DFT results

HSE06 run on Ba2TbReO6 [Fm-3m] (remark: 4f levels left out) finished: computed band gap Eg = 0.7 eV
r2SCAN+rVV10 with HSE06 band edges run on trigonal hafnium disulfide (0001)/orthorhombic yttrium borate (100) heterointerface finished: valence band discontinuity ΔEv (positive if higher in HfS2) = 0.27 eV, conduction band discontinuity ΔEc (positive if higher in HfS2) = -5.00 eV
r2SCAN with HSE06 band edges run on tetragonal YOF [P4/nmm, #129], C(O) center finished: spectral width of the emission at T = 300 K (e⁻ capture, initial q = +2) = 0.78 eV
r²SCAN run on Au8InAl2 [C2/m, #12] finished: shortest Au–Al distance = 2.59 Å, shortest Au–In distance = 2.86 Å
r²SCAN run on V2FeCoP2 [Pmc21, #26] finished: ρλ along the worst axis = 148 ×10⁻¹⁶ Ω m²
r²SCAN run on ScCu3Al2 [P63/mmc] finished: interband part of Im ε(ω) at a photon energy of 3 eV = 12, interband part of Im ε(ω) at a photon energy of 5 eV = 9.5
r²SCAN run on LaSc2S4 [Cmcm, #63] (remark: metallic, and in good metals electrons carry most of the heat) finished: bulk/shear modulus ratio = 1.84, longitudinal wave speed cL = 6.04 km/s, transverse elastic wave velocity vt = 3.40 km/s, average acoustic velocity = 3.78 km/s, Debye temperature = 406 K, κL,min = 0.93 W/mK
B3LYP run on YCuSnSe2S [Cc], +2.4% biaxial strain in the (100) plane, other dimensions held finished: computed min. direct gap = 2.625 eV
r²SCAN run on Al in place of Ga or In at the interface of In0.5Ga0.5P on GaAs(001), 0.78×10¹⁴ per cm² finished: ΔE_seg (GaAs bulk → interface) = -0.10 eV, ΔE_seg (In0.5Ga0.5P bulk → interface) = 0.07 eV, shift in band alignment of In0.5Ga0.5P with respect to GaAs = -0.01 eV
r²SCAN run on Zr6MnGa2 [P-62m, #189] finished: d ln μ/d ln V of the magnetic moment μ = 2.90, bulk modulus −V(∂P/∂V) = 98.1 GPa
r²SCAN run on La6CoIrPt2 [R3, #146] finished: electric field gradient Vzz at Co = 0.60 ×10²¹ V/m², EFG asymmetry parameter η at the Co site = 0.00, Co NQCC (absolute value) = 6.06 MHz, highest nuclear quadrupole resonance frequency of cobalt = 1.30 MHz
r²SCAN run on MgPd9Ga2 [P4/mmm, #123] finished: n(Pd 4d) per atom summed over filled states = 9.3, DOS-weighted average of E − EF over occupied Pd 4d states = -2.65 eV, n(Ga 4s) per atom summed over filled states = 1.2, DOS-weighted average of E − EF over occupied Ga 4s states = -6.42 eV, n(Ga 4p) per atom summed over filled states = 2.0, DOS-weighted average of E − EF over occupied Ga 4p states = -3.84 eV